DFT results

Crystal	Symmetry	Method	Density [g/cm³]
SnPt₂SrSb	P2₁/m	r²SCAN	10.3